Calculated properties

r2SCAN predicts that Mg3Ag8Ga5 (I4/mmm) (no spin) has a bulk modulus B0 of 82 GPa.
r2SCAN+rVV10 gives K3Cu3P2 (R-3m) a magnetic moment of 0.00 Bohr magnetons per atom.